Computed values

DFT (r2SCAN) predicts that Co11PbSi4 (Pm-3m) (remark: doubtful) has a volume of the unit cell (16 atoms) of 183.8 Å³ and a volume per atom of 11.49 Å³.